Simulation summary

Calculations on CuLi4Si2Zn (P-6m2) with r²SCAN yield a spectral bandwidth of optical hyperbolicity of 0.69 eV, a chroma C* of 4, a L* of 64, a colour coordinate a* of -1, a colour coordinate b* of -4 and a minimum principal-axis plasma energy ħω_p,min of 0.44 eV.